First-principles data

Calculations on TaN (11-20) (P-62m) on a tetragonal Mo3B2 (201) substrate with r²SCAN+rVV10 yield a smallest cross-interface atomic separation of 1.48 Å.

With PBEsol+D3, we obtain for BaMgO2 in Pmma (remark: doubtful: it includes the strain energy of another functional's geometry) a mixing energy relative to BaO and MgO in the P63/mmc structure of 541.7 meV atom⁻¹.

With r²SCAN, we obtain for ScRhSn in P-62m a bulk modulus K of 126 GPa.

Calculations on Mg14InAl in P4/mmm with r²SCAN yield an average volume per atom of 22 Å³ per atom.